Crystal  Space group  Case  Method  Remark  Result
Tm-Ni-Ga compound TmNi3Ga2  P6/mmm  -  r2SCAN  -  field gradient Vzz (Ga) -9.08 ×10²¹ V/m²; field gradient's asymmetry (Ga) 0.57; quadrupole coupling size (Ga) 37.6 MHz; highest NQR line (Ga) 19.8 MHz
tin aluminum oxide glass (Al/(Sn+Al) = 0.29)  -  -  r2SCAN+rVV10  a learned potential made the glass  density 5.84 g/cm³
fluorite CaF2  -  defect pair of H at an interstitial site and H at an interstitial site (H_i–H_i)  PBE0  -  transition level above valence band (+2/0) 4.33 eV; transition level above valence band (0/-2) 8.38 eV
barium rhodium hydride BaRhH3  C222_1  -  HSE06  -  calculated band gap 1.45 eV
ordered Ge0.3Si0.7  Imm2  under uniaxial strain of +0.5% in the [010] direction  Tersoff (force field)  -  lowest optical phonon at the zone centre (negative if imaginary) 104.1 cm⁻¹
Nb-Pd-Zn compound NbPdZn2  P4/mmm  -  r2SCAN  -  interband ε2 (0.5 eV) 38; interband ε2 (0.75 eV) 43; interband ε2 (1 eV) 41; interband ε2 (1.25 eV) 38; interband ε2 (1.5 eV) 22; interband ε2 (2 eV) 11
Ca3SnF2  Cmcm  -  GLLB-SC  -  calculated smallest direct gap 2.122 eV
Rh2Co3  Fmmm  at 10 GPa  PBEsol  -  lattice constant a 2.624 Å; lattice constant b 4.281 Å; lattice constant c 20.77 Å; density 10.89 g/cm³; mean distance to the nearest neighbour 2.396 Å; shortest distance from Co to its first shell of neighbours 2.334 Å
MnSiO3  R-3  +0.8% biaxial strain in the (0001) plane  PBEsol  -  lowest optical phonon at the zone centre (negative if imaginary) 166.0 cm⁻¹
Mo-Rh compound Mo2Rh  I4/mmm  -  r2SCAN  -  plasma frequency 6.38 eV; rms Fermi velocity 7.52 ×10⁵ m/s; resistivity times mean free path 9.63 ×10⁻¹⁶ Ω m²; lowest plasma frequency 5.67 eV; highest plasma frequency 6.71 eV; resistivity times mean free path along best axis 8.65 ×10⁻¹⁶ Ω m²
actinium nickel manganese oxide Ac2NiMnO6  C2/m  -  r2SCAN+U  -  magnetisation 0.48 T
rubidium yttrium sulfide RbYS4  P4/nbm  300 K  r2SCAN  -  frequency below which heat is carried (50%) 57 cm-1; frequency below which heat is carried (90%) 158 cm-1
Ti-Ta-Fe-Ru compound TiTaFeRu  P4mm  -  r2SCAN  -  nearest neighbours (Ti–Fe) 2.62 Å; nearest neighbours (Ta–Fe) 2.64 Å; nearest neighbours (Ti–Ru) 2.67 Å
inverse spinel SnZn2O4  Imma  hole carriers  HSE06 with spin–orbit coupling  -  highest power factor over relaxation time (300 K) 26 ×10¹⁰ W/(m K² s); highest power factor over relaxation time (600 K) 34 ×10¹⁰ W/(m K² s); highest power factor over relaxation time (900 K) 39 ×10¹⁰ W/(m K² s)
Ni3MoTe4  P-43m  -  r2SCAN with spin–orbit coupling  -  orbital moments (spins along a, Ni) 0.032 μB; orbital moments (spins along a, Mo) -0.013 μB
MgCaSrSbAs  Cmc2_1  Ni on the Mg site (Ni_Mg)  r2SCAN+rVV10 with HSE06 band edges  -  transition level above valence band (+1/0) 0.05 eV; transition level below conduction band (+1/0) 1.51 eV; transition level above valence band (0/-1) 0.81 eV; transition level below conduction band (0/-1) 0.75 eV
Pd-Au-Sn compound Pd8Au2Sn  C2/m  -  r2SCAN  -  calculated band gap 0.00 eV
lanthanum rhodium germanide La2RhGe3  Fmmm  -  r2SCAN  -  resistivity times mean free path along worst axis 66.6 ×10⁻¹⁶ Ω m²
calcium rhodium phosphide Ca2Rh3P2  C2/m  -  r2SCAN  -  width of hyperbolic range 0.00 eV; mean interband ε2 from 800 to 2500 nm 33
Ba-Pt-Ag compound Ba12PtAg6  R-3  -  r2SCAN  -  volume 46.0 Å³/atom
tetragonal YB4(100)/L21 Co2MnSn(111) interface  -  -  r2SCAN+rVV10  -  work of separation 4.70 J/m²; shortest distance across 1.94 Å; contact potential -0.392 eV
Mn3Pd3Pt2  Cmmm  -  r2SCAN  -  resistivity times mean free path along worst axis 16.0 ×10⁻¹⁶ Ω m²; spin polarisation of current 16 %
VB2O4  P2_1/c  -  r2SCAN+DMFT at 600 K, paramagnetic  -  largest instantaneous local moment along one axis by DMFT 3.02 μB; paramagnet's largest lasting local moment along one axis by DMFT 2.97 μB; gap of the paramagnet by DMFT 4.3 eV
ZrW2 in contact with Si(111)  -  -  r2SCAN  -  interface energy 0.01 J/m²